Computed values

When VCl₂·2H₂O (space group C2/m, #12) is calculated with HSE06+D3, the net magnetic moment is 0.00 μB per formula unit.

We ran rev-vdW-DF2 on InOBr (space group Pmmn) and found that its net magnetic moment is 0.00 μB per formula unit.

We ran r2SCAN+rVV10 on TiSnF₈ (titanium tin fluoride) (space group Cmmm, #65) and found that its net magnetic moment is 0.00 μB per formula unit.

We ran optB86b-vdW on the Ru-Co-Ni-Al compound Ru₄CoNiAl₆ (space group Cmmm, #65) and found that its net magnetic moment is 0.48 μB per formula unit.

When NaAgMnH₆ (sodium silver manganese hydride) (space group F-43m, #216) is calculated with PBEsol+SOC (remark: another spin order may be lower), the net magnetic moment is 3.00 μB per formula unit.

We ran DFT (r2SCAN) on the Ti-Co-Ga compound TiCo₆Ga₅ (space group Cmmm, #65) and found that its net magnetic moment is 0.00 μB per formula unit.

When LiBiSnTe3 (space group Imm2) is calculated with r2SCAN+rVV10, the net magnetic moment is 0.00 μB per formula unit.

When C16H12FeN8 (space group C2/c) is calculated with r2SCAN+rVV10, the net magnetic moment is 0.00 μB per formula unit.

When CsTcBr₃ (cesium technetium bromide) (space group P6₃/mmc, #194) is calculated with r2SCAN+rVV10 (remark: the magnetic order is undecided), the net magnetic moment is 0.22 μB per formula unit.

When CrMn₂Cl₆ (chromium manganese chloride) (space group C2/m, #12) is calculated with PBEsol+SOC (remark: other calculations of this phase find no net moment), the net magnetic moment is 14.00 μB per formula unit.

We ran DFT (r2SCAN) on Ca₂ReTcO₆ (calcium rhenium technetium oxide) (space group R-3, #148) and found that its net magnetic moment is 0.00 μB per formula unit.

We ran vdW-DF2 on TaTiVSnS₈ (space group P2/m, #10) (remark: another spin order may be lower) and found that its net magnetic moment is 1.76 μB per formula unit.